Calculated properties

| crystal | space group | case | functional | defect formation energy of the 0 charge state for E_F at the valence band edge [eV] | defect formation energy of the -1 charge state for E_F at the valence band edge [eV] | defect formation energy of the -2 charge state for E_F at the valence band edge [eV] | defect formation energy of the -3 charge state for E_F at the valence band edge [eV] | defect formation energy of the -4 charge state for E_F at the valence band edge [eV] |
|---|---|---|---|---|---|---|---|---|
| Cu₂ZrTe₃ | #12 | Zr vacancy, growth conditions giving the lowest defect formation energy | r²SCAN+rVV10 with HSE06 band edges | 1.43 | 1.47 | 1.55 | 2.06 | 3.07 |